Calculated properties

According to DFT-HSE06, Cs2NdHoO4 (space group P-3m1) (remark: 4f levels left out) has a calculated band gap of 4.2 eV. According to DFT-HSE06, Rb5PdPoO2 (space group P4/mmm) has a calculated band gap of 1.7 eV. At the DFT-HSE06 level, cheremnykhite (V2Zn3Pb3TeO14) shows a calculated band gap of 4.3 eV. Experimentally, it has a band gap of 3.68 eV (trigonal). At the DFT-HSE06 level, RbGeF5 (space group P4/mmm, No. 123) shows a calculated band gap of 7.7 eV. At the DFT-HSE06 level, SrMn3Cr4O12 (space group Im-3) shows a calculated band gap of 0.0 eV. At the TPSS level, Ta3V5 (space group P4/mmm, No. 123) shows a calculated band gap of 0.0 eV. At the DFT-PBEsol level, InBiF6 (space group R-3, No. 148) (remark: doubtful: it relaxed to a cell whose proportions differ from the given one's by over 8%) shows a calculated band gap of 4.0 eV. At the HSEsol level, Al8Ga7CuSb16 (space group P1, No. 1) shows a calculated band gap of 0.0 eV. According to DFT-HSE06, CsHF (space group C2/m) (+0.75% uniaxial strain along [100]) has a calculated band gap of 7.3 eV. According to DFT-HSE06, RbNaPuBr6 (space group P-31c) has a calculated band gap of 2.3 eV. At the DFT-r2SCAN level, Fe6Co (space group R-3m) (at 4.5 GPa) shows a calculated band gap of 0.0 eV. According to DFT-HSE06, Ba2CoO4 (space group Pnma) has a calculated band gap of 3.2 eV.